DFT results

We ran PET-OMat-S (machine-learned potential) on Ag₂CdS₃SiTe in No. 8 and found that its unit cell volume (16 atoms) is 396.9 Å³ and its volume per atom is 24.81 Å³.